Calculated properties

C18H26N2Se2Sn (C2)
functional: r2SCAN+rVV10
energy above the ground-state hull: 155 meV atom⁻¹
cohesive energy per atom: 4.51 eV/atom
D_calc: 1.88 g/cm3
SOC-corrected formation energy: -0.063 eV/atom

CaCe2PN5 (I4/mcm)
functional: DFT (r2SCAN)
energy above the ground-state hull: 25 meV atom⁻¹
cohesive energy per atom: 5.56 eV/atom
D_calc: 5.98 g/cm3